Calculations on KNaMnH$_6$ (potassium sodium manganese hydride) (space group F$\bar{4}$3m, no. 216) with DFT (PBEsol) (remark: another spin order may be lower) yield a total spin moment of 3.00 μB/formula unit.
With r2SCAN+rVV10, we obtain for Tl$_3$Mo$_2$Cl$_9$ (thallium molybdenum chloride) (space group R3m, no. 160) a total magnetic moment per formula unit of 0.00 μB.
With r2SCAN meta-GGA, we obtain for CdVO$_3$ (cadmium vanadium oxide) (space group Cmmm, no. 65) (remark: another spin order may be lower) a magnetic moment of 1.0 μB per formula unit.
With r2SCAN+rVV10, we obtain for CaF$_5$Sb (space group Cmcm, no. 63) a magnetic moment per formula unit of 0.00 μB.
With r2SCAN+rVV10, we obtain for monoclinic Te$_2$V (space group C2/m, no. 12) (remark: the magnetic order is undecided) a magnetic moment of 1.49 μB per formula unit.
Calculations on NbSe$_4$ (niobium selenide) (space group P4/mcc, no. 124) with r2SCAN meta-GGA yield a net magnetic moment of 0.00 μB per formula unit.
Calculations on YOs$_2$O$_6$ (yttrium osmium oxide) (space group P2$_1$/m, no. 11) with r2SCAN meta-GGA yield a total spin moment of 0.00 μB/formula unit.
With DFT (PBE), we obtain for Cs$_2$ZrO$_3$ (cesium zirconium oxide) (space group Cmcm, no. 63) a magnetic moment of 0.00 μB per formula unit.